1. Hg4SeTe3 in No. 121: HISS+SOC unit cell volume 524.5 Å³, number of formula units Z 2
2. RbBa3Bi4O12 in Im-3m: r2SCAN unit cell volume (Z = 2) 650.8 Å³, volume per atom 16.27 Å³